Calculated properties

r2SCAN + spin-orbit coupling run on C17H16N4S in P-1 finished: spin splitting ΔEVB = 0.00 meV, k-linear spin-splitting coefficient of the valence band = 0.00 eV Å, spin-splitting energy ΔE (CB) = 0.00 meV, spin-splitting coefficient αCB = 0.00 eV Å
r2SCAN + spin-orbit coupling run on niobium dioxide fluoride in Cc, no. 9 finished: spin splitting ΔEVB = 7 meV, k-linear spin-splitting coefficient of the valence band = 0.06 eV Å, spin-splitting energy ΔE (CB) = 0.00 meV, spin-splitting coefficient αCB = 0.13 eV Å